Calculated properties

Within DFT-r2SCAN, monoclinic V2CoO6 (remark: the magnetic order is undecided) is found to have a net magnetic moment of 0.00 μB/formula unit. Within DFT-PBEsol, Ta3Nb3Fe7 (space group R3m) (remark: another spin order may be lower) is found to have a magnetic moment of 7.60 μB/formula unit. Within HSE06+D3, GaOCl (space group Pca21) is found to have a magnetic moment of 0.00 μB/formula unit. In5Mn4Fe (space group P4/mmm) was studied in DFT-PBEsol (remark: another spin order may be lower), where its magnetic moment equals 13.35 μB per formula unit. BiSnAsTe (space group R-3m) was studied in r2SCAN+rVV10, where its total spin moment per formula unit equals 0.00 μB. Within DFT-r2SCAN, Y2Fe9Al8 (space group R-3m) is found to have a net magnetic moment of 19.30 μB/formula unit. Within DFT-r2SCAN, Al4Au7S10 (space group Ibam) is found to have a total spin moment of 0.00 μB/formula unit. scheelite-type MoSrO4 (space group I41/a) was studied in rev-vdW-DF2, where its magnetic moment per formula unit equals 0.00 μB. Within r2SCAN+rVV10, natisite-type TiLi2GeO5 is found to have a net magnetic moment of 0.00 μB/formula unit. tongbaite (Cr3C2) was studied in MS2 (remark: in its own antiferromagnetic order), where its net moment per formula unit equals 0.00 μB. Within r2SCAN+rVV10, V2SiS4 (space group Fd-3m) is found to have a magnetic moment of 0.00 μB per formula unit. Within DFT-r2SCAN, AlWFe2 (space group P4/mmm) is found to have a magnetic moment of 0.00 μB/formula unit. Within DFT-r2SCAN, ThNd7B48 (space group P4/mmm) (remark: 4f moments left out) is found to have a net moment per formula unit of 0.00 μB. Within HSEsol, Mg2Ge3O8 (space group C2/m) is found to have a total magnetic moment per formula unit of 0.00 μB. Within DFT-r2SCAN, Mo4CuNa7O16 (space group P2/m) is found to have a net moment per formula unit of 0.00 μB. Within DFT-PBEsol, BaMoWO6 (space group P-31c) (remark: another spin order may be lower) is found to have a net magnetic moment of 2.00 μB/formula unit. SnLa2O5 (space group Pccn) was studied in r2SCAN+rVV10, where its magnetic moment equals 0.00 μB/formula unit. NaNbCl6 (space group R3) was studied in r2SCAN+rVV10, where its net moment per formula unit equals 0.00 μB. Sm2CrMoO8 (space group I-4m2) was studied in PBEsol+SOC (remark: another spin order may be lower), where its total magnetic moment equals 11.91 μB/formula unit. Within DFT-r2SCAN, RuFeMn4 (space group Cmmm) (remark: the magnetic order is undecided) is found to have a net magnetic moment of 0.00 μB per formula unit. La3GaSe2 (space group Fddd) was studied in r2SCAN+rVV10, where its total magnetic moment equals 0.00 μB/formula unit. Ba16GeO17 (space group P1) was studied in r2SCAN+rVV10, where its total spin moment per formula unit equals 0.00 μB. Al2GaEu2Ge4 (space group Cmce) was studied in PBE+U (remark: another spin order may be lower), where its net magnetic moment per f.u. equals 13.99 μ_B. Within r2SCAN+U+rVV10, MnRbCl3 (space group Pnma) is found to have a net magnetic moment of 0.00 μB per formula unit.